{"formula": "Ge₂Si₅Sn", "sg": "Cm, monoclinic", "xc": "r2SCAN", "unit cell volume (16 atoms) [Å³]": 358.0, "volume per atom [Å³]": 22.38}
{"formula": "CaN₄SrTi₂", "sg": "P4mm, tetragonal", "xc": "r2SCAN", "unit cell volume [Å³]": 111.8, "number of formula units Z": 1, "volume per atom [Å³]": 13.97}
{"formula": "Al₂CdS₄", "sg": "Cmcm, orthorhombic", "xc": "r2SCAN", "unit cell volume [Å³]": 658.3, "number of formula units Z": 4}
{"formula": "Y2Ni2Zn", "sg": "Immm", "xc": "r²SCAN+rVV10", "unit cell volume [Å³]": 180.4, "number of formula units Z": 2}
{"formula": "PtScSn", "sg": "P6₃mc, hexagonal", "xc": "r2SCAN", "unit cell volume [Å³]": 120.9, "number of formula units Z": 2}
{"formula": "LaN₅Th₄", "sg": "I4/m, tetragonal", "xc": "r2SCAN", "unit cell volume [Å³]": 349.6, "number of formula units Z": 2}
{"formula": "Ag₂CuFeO₄", "sg": "P2/m, monoclinic", "xc": "r²SCAN+U", "unit cell volume (Z = 1) [Å³]": 96.64}
{"formula": "Hf₃LaY₃", "sg": "Amm2, orthorhombic", "xc": "PET-OMAD-S (machine-learned potential)", "unit cell volume [Å³]": 749.6, "number of atoms in the cell": 28}
{"formula": "Mg2IrSn", "sg": "P63/mmc", "xc": "r2SCAN", "unit cell volume [Å³]": 153.4, "number of formula units Z": 2}
{"formula": "GeSi₅", "sg": "Imm2, orthorhombic", "xc": "MACE-MPA-0 (machine-learned potential)", "unit cell volume [Å³]": 250.6, "number of formula units Z": 2}
{"formula": "full-Heusler Co₂MnSi", "xc": "PBEsol", "unit cell volume (16 atoms) [Å³]": 173.4, "volume per atom [Å³]": 10.84}
{"formula": "KAgCl2", "sg": "R-3m", "xc": "r²SCAN+rVV10", "unit cell volume (hexagonal axes, Z = 3) [Å³]": 297.2}
{"formula": "Eu₃Ge₅Mg₅", "sg": "Pnma, orthorhombic", "xc": "r2SCAN", "unit cell volume [Å³]": 1187, "number of formula units Z": 4, "volume per atom [Å³]": 22.83}
{"formula": "FeGaSn", "sg": "I4mm", "xc": "r2SCAN", "unit cell volume (Z = 2) [Å³]": 98.88}
{"formula": "Mg2Cd3Se3Te2", "sg": "R3m", "xc": "r2SCAN", "unit cell volume (hexagonal axes) [Å³]": 912.4, "number of formula units Z": 3}
{"formula": "BeNbSi", "sg": "P6₃/mmc, hexagonal", "xc": "r2SCAN", "unit cell volume (Z = 2) [Å³]": 77.34}
{"formula": "Na2Sc2TiSe6", "sg": "C2/m", "xc": "r2SCAN", "unit cell volume [Å³]": 529.1, "number of formula units Z": 2}
{"formula": "LaCa4Mg", "sg": "P4/mmm", "xc": "r2SCAN", "unit cell volume [Å³]": 231.3, "number of formula units Z": 1}
{"formula": "rhombohedral GeSe", "xc": "LDA", "unit cell volume (hexagonal axes, 6 atoms) [Å³]": 128.4}
{"formula": "CrCs₃N₃", "sg": "C2/m, monoclinic", "xc": "r2SCAN", "unit cell volume [Å³]": 666.1, "number of atoms in the cell": 28, "volume per atom [Å³]": 23.79}
{"formula": "In2PAs", "sg": "P-4m2", "xc": "PBE", "unit cell volume (4 atoms) [Å³]": 112.0}
{"formula": "Na₃O₄Ta", "sg": "C2/c, monoclinic", "xc": "r2SCAN", "unit cell volume [Å³]": 381.1, "number of formula units Z": 4, "volume per atom [Å³]": 11.91}
{"formula": "BaC2", "sg": "C2/m", "xc": "r2SCAN", "unit cell volume [Å³]": 280.8, "number of formula units Z": 4}
{"formula": "LaMg14Al", "sg": "Amm2", "xc": "r2SCAN", "unit cell volume (Z = 2) [Å³]": 753.9}